DFT results

Calculations on CaTa2H6 in I4/mmm with r2SCAN meta-GGA yield a cell volume V (18 atoms) of 158.4 Å³.
Calculations on SnTeO4F2 in P-42_1m with HSEsol yield a unit cell volume (16 atoms) of 212.2 Å³ and a volume per atom of 13.26 Å³.
Calculations on CaAl2Si2O7(OH)2·H2O in Cmcm with RPBE yield a volume of the unit cell of 721.2 Å³ and a number of formula units Z of 4.
With r2SCAN+D4, we obtain for CsGaSe2 in C2/c a volume of the unit cell of 544.2 Å³ and a number of atoms in the cell of 16.
Calculations on FeRhS4 in P21/c with SevenNet-0 (machine-learned potential) yield a unit-cell volume of 174.7 Å³ and a number of formula units Z of 2.
Calculations on MnCr5N3 in Cm with DFT (PBEsol) yield a unit cell volume of 167.8 Å³, a number of formula units Z of 2 and a volume per atom of 9.320 Å³.
Calculations on Cd6ZnHg3Se2Te8 in Pm with PET-MAD-S 1.6 (machine-learned potential) yield a unit cell volume (20 atoms) of 666.0 Å³.
Calculations on BiGeTe in P-3m1 with vdW-DF3-opt2 yield a unit cell volume of 183.4 Å³ and a number of formula units Z of 2.
With r2SCAN+rVV10, we obtain for TlOs2O2Cl6 in C2/m a unit cell volume of 452.5 Å³ and a number of formula units Z of 2.
With rVV10, we obtain for TiMoSe3Te in P3m1 a unit cell volume of 139.3 Å³ and a number of formula units Z of 1.
Calculations on CO2-III in Cmce with HSE06+D3 (remark: doubtful: two programs disagree under rVV10) yield a volume of the conventional unit cell of 181.9 Å³, a number of atoms in the cell of 12 and a volume per atom of 15.16 Å³.
With HSE06 hybrid DFT, we obtain for Ga3AlBP5 in R3m a cell volume (hexagonal axes, 30 atoms) of 560.2 Å³.
Calculations on La8AgAuAl2 in I4/mmm with r2SCAN meta-GGA yield a cell volume V of 720.9 Å³, a number of formula units Z of 2 and a volume per atom of 30.04 Å³.
Calculations on MgRh2Ga in Fm-3m with HSEsol yield a conventional cell volume (16 atoms) of 215.7 Å³.
Calculations on Sc2Mn3Si in P63/mmc with DFT (PBE) yield a unit cell volume of 169.6 Å³, a number of atoms in the cell of 12 and a volume per atom of 14.13 Å³.
With DFT (PBEsol), we obtain for TiP-type HfP in P63/mmc a unit cell volume of 140.1 Å³, a number of atoms in the cell of 8 and a volume per atom of 17.51 Å³.